Simulation summary

- trilithium bismuthide (Immm): DFT (r2SCAN) cell volume V 150.5 Å³, number of atoms in the cell 8